Calculated properties

r²SCAN gives Sn2AgAu3In2Bi2 (P3m1) a unit cell volume of 283.5 Å³ and a number of atoms in the cell of 10. GGA-PBEsol gives Ga4Bi3Sb (I4mm) a conventional cell volume of 404.6 Å³, a number of formula units Z of 2 and a volume per atom of 25.29 Å³. GGA-PBEsol gives simple cubic Sn a conventional cell volume of 27.72 Å³ and a number of atoms in the cell of 1. MACE-MPA-0 (machine-learned potential) gives CaCdSn (P63mc) a unit cell volume of 160.1 Å³ and a number of atoms in the cell of 6. r2SCAN+U gives the yttrium molybdenum oxide Y₂Mo₄O₁₅ (P2₁/c) a cell volume V of 668.6 Å³ and a number of formula units Z of 2. MACE-MPA-0 (machine-learned potential) predicts that the lithium gallium oxide LiGaO₂ (P4/mmm) has a volume of the conventional unit cell of 34.68 Å³, a number of formula units Z of 1 and a volume per atom of 8.670 Å³. GGA-PBEsol gives GaAsO₃ (R3m) a unit cell volume (hexagonal axes) of 186.6 Å³ and a number of formula units Z of 3. r²SCAN predicts that the cobalt palladium hafnium germanide Co₅PdHfGe₄ (Amm2) has a unit cell volume (Z = 2) of 289.8 Å³. r2SCAN+rVV10 predicts that Ru₈Cu intermetallic (I4/mmm) has a volume of the conventional unit cell of 239.1 Å³, a number of atoms in the cell of 18 and a volume per atom of 13.28 Å³. PET-OMat-S (machine-learned potential) predicts that CrCo₂Al intermetallic (I4/mmm) has a cell volume V (8 atoms) of 92.85 Å³. r²SCAN predicts that the scandium yttrium nitride Sc₆YN₇ (I4/mmm) has a unit cell volume (Z = 2) of 333.3 Å³. PET-MAD-S 1.6+D3(BJ) (machine-learned potential) predicts that the tin titanium sulfide SnTiS₄ (P3m1) has a cell volume V (Z = 1) of 127.5 Å³. PET-OMAD-S (machine-learned potential) predicts that the strontium nitride SrN (C2/m) has a unit cell volume of 331.0 Å³ and a number of formula units Z of 8. EAM (force field) predicts that Pd₂Au₂Cu intermetallic (C2/m) has a volume of the conventional unit cell of 301.9 Å³ and a number of formula units Z of 4. r²SCAN predicts that CaEuPb₂ intermetallic (P4/mmm) has a volume of the conventional unit cell (Z = 1) of 121.5 Å³ and a volume per atom of 30.37 Å³. SevenNet-l3i5 (machine-learned potential) predicts that Cd₂ZnS₂Se (P3m1) has a volume of the unit cell of 151.8 Å³ and a number of formula units Z of 1.